Calculated properties

Task: estimate the DFT-PBEsol result for CoBaAsO6 (No. 149).
Answer: unit cell volume (9 atoms) 119.4 Å³ and volume per atom 13.27 Å³

Task: estimate the r2SCAN+U result for RbNaPuCl6 (P-31c).
Answer: unit cell volume (18 atoms) 614.2 Å³

Q: What does DFT-PBEsol give for In2Te5 (No. 87)?
A: The unit cell volume (14 atoms) is 460.8 Å³ and the volume per atom is 32.91 Å³.

Task: estimate the DFT-PBEsol result for Al4CoNi2 (No. 123).
Answer: unit cell volume (Z = 1) 90.42 Å³ and volume per atom 12.92 Å³

Q: What does rVV10 give for ReMnCaO8 (No. 8)?
A: The unit cell volume is 334.6 Å³ and the number of atoms in the cell is 22.

Task: estimate the revPBE+D3 result for SrN6 (No. 70).
Answer: unit cell volume (56 atoms) 859.0 Å³

Task: estimate the MS-PBEl result for PtSbSe (No. 198).
Answer: unit cell volume (Z = 4) 255.7 Å³

Task: estimate the DFT-PBEsol result for Sc2Zn5Pb (Amm2).
Answer: unit cell volume 281.6 Å³, number of formula units Z 2 and volume per atom 17.60 Å³